{"formula": "monoclinic Ge3STe2", "sg": "No. 8", "xc": "HISS", "volume of the conventional unit cell [Å³]": 310.2, "number of formula units Z": 2, "volume per atom [Å³]": 25.85}
{"formula": "rhombohedral Ta2V3Mn", "sg": "No. 166", "xc": "PET-OMat-S (machine-learned potential)", "unit cell volume (hexagonal axes) [Å³]": 263.8, "number of atoms in the cell": 18}
{"formula": "orthorhombic CsVO3", "sg": "No. 57", "xc": "HSE06+D3", "conventional cell volume (Z = 4) [Å³]": 371.8}
{"formula": "alpha-cristobalite BeF2", "xc": "PBEsol", "volume of the conventional unit cell (Z = 4) [Å³]": 152.9, "volume per atom [Å³]": 12.74}
{"formula": "Mo", "sg": "Im-3m", "xc": "r²SCAN", "cell volume V [Å³]": 31.38, "number of atoms in the cell": 2}
{"formula": "tetragonal In", "sg": "No. 139", "xc": "LDA", "conventional cell volume [Å³]": 49.72, "number of atoms in the cell": 2}
{"formula": "tetragonal BaFe2P2", "sg": "No. 139", "xc": "PBEsol", "unit cell volume [Å³]": 174.1, "number of formula units Z": 2}
{"formula": "monoclinic InGaSSe2", "sg": "No. 9", "xc": "r²SCAN", "cell volume V (20 atoms) [Å³]": 530.8}
{"formula": "YCo2Ge2", "sg": "I4/mmm", "xc": "SCAN", "unit-cell volume [Å³]": 152.9, "number of atoms in the cell": 10, "volume per atom [Å³]": 15.29}
{"formula": "cubic Ag3Pd", "sg": "No. 221", "xc": "LDA", "conventional cell volume (4 atoms) [Å³]": 62.27}
{"formula": "tetragonal Mg4IrGeB2", "sg": "No. 140", "xc": "r²SCAN", "cell volume [Å³]": 469.1, "number of atoms in the cell": 32}
{"formula": "Li2RuNbO6", "sg": "R3", "xc": "r²SCAN", "volume of the unit cell (hexagonal axes) [Å³]": 305.1, "number of formula units Z": 3}
{"formula": "trigonal ScCuSe2", "sg": "No. 164", "xc": "MACE-MPA-0 (machine-learned potential)", "volume of the unit cell (Z = 1) [Å³]": 78.83}
{"formula": "tetragonal CdZnGe2As4", "sg": "No. 82", "xc": "vdW-DF3-opt2", "cell volume V [Å³]": 389.5, "number of formula units Z": 2}
{"formula": "tetragonal NbW4Si10", "sg": "No. 139", "xc": "r²SCAN", "unit-cell volume [Å³]": 408.9, "number of formula units Z": 2}
{"formula": "orthorhombic TaNBr", "sg": "No. 65", "xc": "CHGNet 0.3.0 (machine-learned potential)", "remark": "doubtful: it relaxed to a cell whose proportions differ from the given one's by over 8%", "volume of the unit cell [Å³]": 215.2, "number of formula units Z": 4, "volume per atom [Å³]": 17.93}